Calculated properties

compound  space group  theory  specific heat at constant volume at 298 K [J/(g K)]
strontium trisulfide  P-421m  DFT-r2SCAN  0.493
CsHg2Br5  P21/m  r²SCAN+rVV10  0.210
BaSr5S6  C2/m  r²SCAN+rVV10  0.369
Mg2ZnN2  I4/mmm  DFT-r2SCAN  0.681
chalcopyrite copper gallium telluride  I-42d  r²SCAN+rVV10  0.246
Ca5Ge3O11  P-1  DFT-r2SCAN  0.612
BaMg3GeN4  Cm  DFT-r2SCAN  0.505
Hf2ZrNi4Bi2Sb2  I-42m  DFT-r2SCAN  0.193
K4EuP2S8  Ibam  r²SCAN+rVV10  0.533
chalcopyrite lithium indium telluride  -  r²SCAN+rVV10  0.248
Ba4OF6  P63mc  DFT-r2SCAN  0.376
BaAl2Sb2O7  R32  DFT-r2SCAN  0.404
antifluorite potassium telluride  -  r²SCAN+rVV10  0.357
MgH2Se2O8  P21/c  DFT-r2SCAN  0.663
Y2MgZrO6  P21/c  DFT-r2SCAN  0.503
CaCuO2  Cmcm  DFT-r2SCAN  0.603
AlMo4S8  F-43m  DFT-r2SCAN  0.412
K4SnTe2Se2  Pnma  r²SCAN+rVV10  0.318
RbK2Br3  P-3m1  r²SCAN+rVV10  0.365
B2CS  I-42d  DFT-r2SCAN  0.757
BaGe2P2  P42mc  DFT-r2SCAN  0.332
CoFeO(PO4)  Pnma  r²SCAN+U  0.610
Dy2Cu(SO4)2(TeO3)2  P-1  DFT-r2SCAN  0.397
Pb3(IO3)2Cl4  C2/c  DFT-r2SCAN  0.292